Simulation summary

We ran HSE06 + SOC on electrons in Ta₂W₂O₁₁ in No. 166 and found that its thermopower at room temperature for a doping level of 1e+18 cm⁻³ is -460 μV K⁻¹, its thermopower at room temperature for a doping level of 1e+19 cm⁻³ is -267 μV K⁻¹, its thermopower at room temperature for a doping level of 1e+20 cm⁻³ is -105 μV K⁻¹ and its thermopower at room temperature for a doping level of 1e+21 cm⁻³ is -40 μV K⁻¹.
We ran r2SCAN + SOC on electrons in RbCaAs in No. 129 and found that its thermopower at room temperature for a doping level of 1e+18 cm⁻³ is -324 μV K⁻¹, its thermopower at room temperature for a doping level of 1e+19 cm⁻³ is -144 μV K⁻¹ and its thermopower at room temperature for a doping level of 1e+20 cm⁻³ is -39 μV K⁻¹.
When holes in xenotime-type DyAsO₄ is calculated with DFT-HSE06, the thermopower at room temperature for a doping level of 1e+18 cm⁻³ is 754 μV K⁻¹, the thermopower at room temperature for a doping level of 1e+19 cm⁻³ is 556 μV K⁻¹, the thermopower at room temperature for a doping level of 1e+20 cm⁻³ is 361 μV K⁻¹ and the thermopower at room temperature for a doping level of 1e+21 cm⁻³ is 181 μV K⁻¹.
When holes in AlAsO3 in R-3 is calculated with r2SCAN + SOC, the thermopower at room temperature for a doping level of 1e+18 cm⁻³ is 523 μV K⁻¹, the thermopower at room temperature for a doping level of 1e+19 cm⁻³ is 327 μV K⁻¹, the thermopower at room temperature for a doping level of 1e+20 cm⁻³ is 151 μV K⁻¹ and the thermopower at room temperature for a doping level of 1e+21 cm⁻³ is 51 μV K⁻¹.
We ran HSE06 + SOC on electrons in Ag₂BeSnSe₄ in No. 121 and found that its thermopower at room temperature for a doping level of 1e+18 cm⁻³ is -244 μV K⁻¹, its thermopower at room temperature for a doping level of 1e+19 cm⁻³ is -90 μV K⁻¹ and its thermopower at room temperature for a doping level of 1e+20 cm⁻³ is -58 μV K⁻¹.
We ran r2SCAN + SOC on holes in ScCuSi in P-62m (remark: The undoped crystal's own electrons and holes change the coefficient by 10 μV/K or more up to 10²¹ per cm³ at 300 K, up to 10²¹ at 600 K and up to 10²¹ at 900 K, and the second set's often at heavier doping and lower temperature too. Those values, of which some even have their sign reversed, hang on the overlap, and on giving electrons and holes the same relaxation time. r2SCAN can close a real gap. HSE06 gives these bands no gap) and found that its thermopower at room temperature for a doping level of 1e+18 cm⁻³ is -8 μV K⁻¹, its thermopower at room temperature for a doping level of 1e+19 cm⁻³ is -8 μV K⁻¹, its thermopower at room temperature for a doping level of 1e+20 cm⁻³ is -9 μV K⁻¹ and its thermopower at room temperature for a doping level of 1e+21 cm⁻³ is -9 μV K⁻¹.
We ran r2SCAN + SOC on electrons in Fe₃Al₂Si₃ in No. 2 (remark: The undoped crystal's own electrons and holes change the coefficient by 10 μV/K or more up to 10¹⁸ per cm³ at 300 K, up to 10²⁰ at 600 K and up to 10²¹ at 900 K, and the second set's often at heavier doping and lower temperature too. Those values, of which some even have their sign reversed, hang on the gap, and on giving electrons and holes the same relaxation time. HSE06 gives these bands a gap of 1.00 eV) and found that its thermopower at room temperature for a doping level of 1e+18 cm⁻³ is -707 μV K⁻¹, its thermopower at room temperature for a doping level of 1e+19 cm⁻³ is -523 μV K⁻¹, its thermopower at room temperature for a doping level of 1e+20 cm⁻³ is -329 μV K⁻¹ and its thermopower at room temperature for a doping level of 1e+21 cm⁻³ is -155 μV K⁻¹.
We ran HSE06 + SOC on holes in Ba3Ga2HfO8 in P-3m1 and found that its thermopower at room temperature for a doping level of 1e+18 cm⁻³ is 717 μV K⁻¹, its thermopower at room temperature for a doping level of 1e+19 cm⁻³ is 518 μV K⁻¹, its thermopower at room temperature for a doping level of 1e+20 cm⁻³ is 322 μV K⁻¹ and its thermopower at room temperature for a doping level of 1e+21 cm⁻³ is 138 μV K⁻¹.
We ran r2SCAN + SOC on electrons in ζ-V2O5 in C2/m and found that its thermopower at room temperature for a doping level of 1e+18 cm⁻³ is -633 μV K⁻¹, its thermopower at room temperature for a doping level of 1e+19 cm⁻³ is -435 μV K⁻¹, its thermopower at room temperature for a doping level of 1e+20 cm⁻³ is -238 μV K⁻¹ and its thermopower at room temperature for a doping level of 1e+21 cm⁻³ is -50 μV K⁻¹.
We ran r2SCAN + SOC on holes in TlNbOBr₄ in No. 5 and found that its thermopower at room temperature for a doping level of 1e+18 cm⁻³ is 469 μV K⁻¹, its thermopower at room temperature for a doping level of 1e+19 cm⁻³ is 275 μV K⁻¹, its thermopower at room temperature for a doping level of 1e+20 cm⁻³ is 113 μV K⁻¹ and its thermopower at room temperature for a doping level of 1e+21 cm⁻³ is 47 μV K⁻¹.
When electrons in Cu₂Ga₂TeS₃ in No. 5 is calculated with HSE06 + SOC, the thermopower at room temperature for a doping level of 1e+18 cm⁻³ is -274 μV K⁻¹, the thermopower at room temperature for a doping level of 1e+19 cm⁻³ is -108 μV K⁻¹ and the thermopower at room temperature for a doping level of 1e+20 cm⁻³ is -30 μV K⁻¹.
We ran HSE06 + SOC on holes in Mg₂CdZn₂Te₅ in No. 119 and found that its thermopower at room temperature for a doping level of 1e+18 cm⁻³ is 457 μV K⁻¹, its thermopower at room temperature for a doping level of 1e+19 cm⁻³ is 272 μV K⁻¹, its thermopower at room temperature for a doping level of 1e+20 cm⁻³ is 126 μV K⁻¹ and its thermopower at room temperature for a doping level of 1e+21 cm⁻³ is 32 μV K⁻¹.
When electrons in NaAl(PO₄)F in No. 15 is calculated with HSE06 + SOC, the thermopower at room temperature for a doping level of 1e+18 cm⁻³ is -398 μV K⁻¹, the thermopower at room temperature for a doping level of 1e+19 cm⁻³ is -207 μV K⁻¹ and the thermopower at room temperature for a doping level of 1e+20 cm⁻³ is -65 μV K⁻¹.
We ran HSE06 + SOC on electrons in LaBiO₄ in No. 15 and found that its thermopower at room temperature for a doping level of 1e+18 cm⁻³ is -391 μV K⁻¹, its thermopower at room temperature for a doping level of 1e+19 cm⁻³ is -202 μV K⁻¹ and its thermopower at room temperature for a doping level of 1e+20 cm⁻³ is -63 μV K⁻¹.
We ran HSE06 + SOC on electrons in Ba₃P₂S₈ in No. 164 and found that its thermopower at room temperature for a doping level of 1e+18 cm⁻³ is -406 μV K⁻¹, its thermopower at room temperature for a doping level of 1e+19 cm⁻³ is -218 μV K⁻¹, its thermopower at room temperature for a doping level of 1e+20 cm⁻³ is -90 μV K⁻¹ and its thermopower at room temperature for a doping level of 1e+21 cm⁻³ is -20 μV K⁻¹.
When holes in AgGaGeSe₄ in No. 82 is calculated with r2SCAN + SOC, the thermopower at room temperature for a doping level of 1e+18 cm⁻³ is 631 μV K⁻¹, the thermopower at room temperature for a doping level of 1e+19 cm⁻³ is 441 μV K⁻¹, the thermopower at room temperature for a doping level of 1e+20 cm⁻³ is 286 μV K⁻¹ and the thermopower at room temperature for a doping level of 1e+21 cm⁻³ is 138 μV K⁻¹.